[r²SCAN] tetragonal Al1 Cu2 Hf2 In1 Ni2 in No. 115 (remark: metallic, and in good metals electrons carry most of the heat): Pugh's ductility index (B/G) = 2.46, P-wave velocity VP = 4.79 km/s, transverse sound velocity = 2.46 km/s, mean sound velocity vm = 2.75 km/s, Debye temperature (ΘD) = 334 K, minimum lattice contribution to the thermal conductivity = 0.89 W/m·K
[r²SCAN] V4Mo3Rh in Pmmm (remark: metallic, and in good metals electrons carry most of the heat): Pugh's ductility index (B/G) = 2.67, P-wave velocity VP = 6.43 km/s, transverse sound velocity = 3.21 km/s, mean sound velocity vm = 3.61 km/s, Debye temperature (ΘD) = 444 K, minimum lattice contribution to the thermal conductivity = 1.2 W/m·K
[r2SCAN+rVV10] tetragonal Mn1 Se5 Sn4 in No. 79: Pugh's ductility index (B/G) = 1.78, P-wave velocity VP = 3.36 km/s, transverse sound velocity = 1.91 km/s, mean sound velocity vm = 2.12 km/s, Debye temperature (ΘD) = 213 K, minimum lattice contribution to the thermal conductivity = 0.46 W/m·K
[r2SCAN+U] AlV2F9 in P-3m1: Pugh's ductility index (B/G) = 2.07, P-wave velocity VP = 8.03 km/s, transverse sound velocity = 4.35 km/s, mean sound velocity vm = 4.86 km/s, Debye temperature (ΘD) = 607 K, minimum lattice contribution to the thermal conductivity = 1.6 W/m·K
[r2SCAN+rVV10] BaGeP in P21/m (remark: metallic, and in good metals electrons carry most of the heat): Pugh's ductility index (B/G) = 2.29, P-wave velocity VP = 3.62 km/s, transverse sound velocity = 1.90 km/s, mean sound velocity vm = 2.13 km/s, Debye temperature (ΘD) = 205 K, minimum lattice contribution to the thermal conductivity = 0.43 W/m·K
[r²SCAN] hexagonal Ge2 In3 La3 Pt1 in No. 189 (remark: metallic, and in good metals electrons carry most of the heat): Pugh's ductility index (B/G) = 2.00, P-wave velocity VP = 3.88 km/s, transverse sound velocity = 2.12 km/s, mean sound velocity vm = 2.37 km/s, Debye temperature (ΘD) = 241 K, minimum lattice contribution to the thermal conductivity = 0.53 W/m·K
[r²SCAN] tetragonal Au5 Cu1 Mg4 in No. 123 (remark: metallic, and in good metals electrons carry most of the heat): Pugh's ductility index (B/G) = 3.17, P-wave velocity VP = 3.57 km/s, transverse sound velocity = 1.68 km/s, mean sound velocity vm = 1.89 km/s, Debye temperature (ΘD) = 220 K, minimum lattice contribution to the thermal conductivity = 0.59 W/m·K
[r²SCAN] La3YS4 in C2/m (remark: metallic, and in good metals electrons carry most of the heat): Pugh's ductility index (B/G) = 2.04, P-wave velocity VP = 5.16 km/s, transverse sound velocity = 2.81 km/s, mean sound velocity vm = 3.13 km/s, Debye temperature (ΘD) = 322 K, minimum lattice contribution to the thermal conductivity = 0.71 W/m·K
[r2SCAN+rVV10] triclinic C10H12Cl2CuN4O2 in No. 2: Pugh's ductility index (B/G) = 2.14, P-wave velocity VP = 3.62 km/s, transverse sound velocity = 1.94 km/s, mean sound velocity vm = 2.17 km/s, Debye temperature (ΘD) = 301 K, minimum lattice contribution to the thermal conductivity = 0.91 W/m·K
[r²SCAN] BaPtSn2 in Cmcm (remark: metallic, and in good metals electrons carry most of the heat): Pugh's ductility index (B/G) = 2.73, P-wave velocity VP = 3.19 km/s, transverse sound velocity = 1.58 km/s, mean sound velocity vm = 1.77 km/s, Debye temperature (ΘD) = 175 K, minimum lattice contribution to the thermal conductivity = 0.39 W/m·K
[r²SCAN] cubic perovskite KMgH3: Pugh's ductility index (B/G) = 1.07, P-wave velocity VP = 6.96 km/s, transverse sound velocity = 4.49 km/s, mean sound velocity vm = 4.93 km/s, Debye temperature (ΘD) = 628 K, minimum lattice contribution to the thermal conductivity = 1.6 W/m·K
[r²SCAN] CaPdP in Pmc21: Pugh's ductility index (B/G) = 1.99, P-wave velocity VP = 5.48 km/s, transverse sound velocity = 3.00 km/s, mean sound velocity vm = 3.35 km/s, Debye temperature (ΘD) = 369 K, minimum lattice contribution to the thermal conductivity = 0.87 W/m·K
[r²SCAN] trigonal Au2 Ba1 Ca1 Ge2 in No. 164 (remark: metallic, and in good metals electrons carry most of the heat): Pugh's ductility index (B/G) = 1.88, P-wave velocity VP = 3.60 km/s, transverse sound velocity = 2.01 km/s, mean sound velocity vm = 2.23 km/s, Debye temperature (ΘD) = 230 K, minimum lattice contribution to the thermal conductivity = 0.51 W/m·K
[r²SCAN] triclinic N2 O1 Zr2 in No. 1: Pugh's ductility index (B/G) = 2.14, P-wave velocity VP = 7.73 km/s, transverse sound velocity = 4.15 km/s, mean sound velocity vm = 4.63 km/s, Debye temperature (ΘD) = 586 K, minimum lattice contribution to the thermal conductivity = 1.6 W/m·K
[r²SCAN] monoclinic Cr2 Mo3 V2 in No. 12 (remark: metallic, and in good metals electrons carry most of the heat): Pugh's ductility index (B/G) = 1.57, P-wave velocity VP = 6.22 km/s, transverse sound velocity = 3.65 km/s, mean sound velocity vm = 4.05 km/s, Debye temperature (ΘD) = 498 K, minimum lattice contribution to the thermal conductivity = 1.3 W/m·K
[r2SCAN+rVV10] trigonal In2 Mg2 Se5 in No. 164: Pugh's ductility index (B/G) = 2.14, P-wave velocity VP = 3.54 km/s, transverse sound velocity = 1.90 km/s, mean sound velocity vm = 2.12 km/s, Debye temperature (ΘD) = 215 K, minimum lattice contribution to the thermal conductivity = 0.47 W/m·K